Simulation summary

## Fr2AgSbBr6 (Fm-3m)
r²SCAN+rVV10 results
Fr-site Vzz: 0.00 ×10²¹ V/m²
Ag-site Vzz: 0.00 ×10²¹ V/m²
Sb-site Vzz: 0.00 ×10²¹ V/m²
Br-site Vzz: 30.8 ×10²¹ V/m²
EFG asymmetry parameter η at the Br site: 0.00
absolute value of the nuclear quadrupole coupling constant of bromine: 230 MHz

## Cs2SnNb6Cl18 (R-3)
r²SCAN+rVV10 results
Cs-site Vzz: 2.83 ×10²¹ V/m²
EFG asymmetry parameter η at the Cs site: 0.00
absolute value of the nuclear quadrupole coupling constant of cesium: 0.234 MHz
highest zero-field quadrupole resonance frequency of the Cs nuclei: 0.050 MHz
Sn-site Vzz: -0.63 ×10²¹ V/m²
EFG asymmetry parameter η at the Sn site: 0.00

## Ra2PtThO6 (Fm-3m)
r²SCAN results
enthalpy of formation: -2.66 eV per atom

## Ti4C3Ge (P63/mmc)
GGA-PBEsol results
compression modulus: 203 GPa

## TaCo4Ga3 (I4/mmm)
GGA-PBEsol results
lowest zone-centre optic mode frequency (negative when imaginary): 146.1 cm-1

## BaCaMgSbP (Cmc21), T = 600 K
r²SCAN+rVV10 results
heat-carrier mean free path (median): 16 nm
median speed of heat-carrying phonons: 2.1 km s⁻¹
median lifetime of heat-carrying phonons: 7.0 ps

## β-Zn2P2O7 (C2/m), mobile electrons
HSE06 + SOC results
thermoelectric power (TEP) at room temperature with doping of 1e+18 per cubic centimetre: -386 μV/K
thermoelectric power (TEP) at room temperature with doping of 1e+19 per cubic centimetre: -196 μV/K
thermoelectric power (TEP) at room temperature with doping of 1e+20 per cubic centimetre: -60 μV/K

## Ca3PdAu2Sn3 (P-62m)
r²SCAN results
bare plasma frequency ωpl: 3.97 eV
√⟨v_F²⟩: 4.88 ×10⁵ m/s
electrical resistivity times electron MFP: 17.4 ×10⁻¹⁶ Ω m²
lowest free-carrier plasma energy: 3.92 eV
maximum plasma energy ħω_p: 4.07 eV
resistivity–mean free path product along the best axis: 16.4 ×10⁻¹⁶ Ω m²

## MgMn2Rh2P4 (P21/m)
r²SCAN results
ρ_calc: 5.79 g/cm³
energy relative to the most stable decomposition products: 98 meV per atom
energy of cohesion: 4.26 eV per atom
density of states at the Fermi level: 0.33 per eV per atom

## tetragonal SrWO4(001)/cubic Cu3VSe4(100)
r²SCAN+rVV10 with HSE06 band edges results
valence band offset of SrWO4 with respect to Cu3VSe4: -2.46 eV
conduction band offset of SrWO4 with respect to Cu3VSe4: 1.79 eV

## NbFe8Al3 (P3m1)
r²SCAN results
Nb magnetic moment: -0.80 μB

## RbThS2 (R-3m)
the RPA on the rivals' mixture (on r²SCAN's orbitals) results
RPA energy with respect to decomposition products: 65 meV per atom

## K2Be2Si6O15 (Cmc21)
r²SCAN results
enthalpy of formation: -2.95 eV per atom

## SrAuSn (C2/m)
r²SCAN results
maximum ρλ over the transport axes: 33.8 ×10⁻¹⁶ Ω m²

## AgMnCl3 (R-3)
r²SCAN+U results
m*_DOS (electrons): 0.37 mₑ
conduction-band effective DOS at room temperature: 5.6e+18 per cm³
energy offset of the next same-spin conduction band: 0.93 eV
effective hole mass: 4.8 mₑ
valence-band density-of-states effective mass: 7.9 mₑ
Nv at room temperature: 5.6e+20 per cm³

## MnCoPt2Ni2 (P2/m)
r²SCAN results
lattice parameter a: 4.438 angstrom
unit cell dimension b: 2.713 angstrom
c-axis length: 6.450 angstrom
ρ_calc: 13.31 g/cm³
average nearest-neighbor distance ⟨dNN⟩: 2.578 angstrom
conventional unit cell angle β: 93.35 °

## KCdB3O6 (C2/c)
r²SCAN results
enthalpy of formation: -2.34 eV per atom

## LiCaBiF6 (P-31c)
r²SCAN results
Li–F nearest-neighbor distance: 2.06 angstrom
Ca–F nearest-neighbor distance: 2.24 angstrom
Bi–F nearest-neighbor distance: 2.28 angstrom

## MgTa5Ru6 (Immm)
r²SCAN results
mean net atomic charge of Mg from Bader analysis: 1.60 e
mean net atomic charge of Ta from Bader analysis: 1.22 e
mean net atomic charge of Ru from Bader analysis: -1.28 e

## CaPtAu (Imma)
r²SCAN results
average interband ε₂ between 800 and 2500 nm: 45

## orthorhombic K3SbS4
LAK results
enthalpy of formation: -1.11 eV per atom

## MnAs2 (Pnnm), double counting: fixed, bands: pbesol, kelvin: 600
PBEsol+DMFT at 600 K with a fixed double counting results
DMFT magnetic-ion character of the band-edge states (lesser of the two edge values, 0 if there is no gap or a broad band defines it): 0.00 %

## Zn4P6N12S (I-43m), As on S's site
r²SCAN with HSE06 band edges results
number of unpaired electrons per defect of charge +2: 3
number of unpaired electrons per defect of charge +1: 2
number of unpaired electrons per defect of charge 0: 1
number of unpaired electrons per defect of charge -1: 0.00

## TiAlSb (I4/mmm)
r²SCAN results
ε2 at 0.5 eV excluding the intraband (Drude) term: 36
ε2 at 0.75 eV excluding the intraband (Drude) term: 24
ε2 at 1 eV excluding the intraband (Drude) term: 22
ε2 at 1.25 eV excluding the intraband (Drude) term: 17
ε2 at 1.5 eV excluding the intraband (Drude) term: 17
ε2 at 2 eV excluding the intraband (Drude) term: 14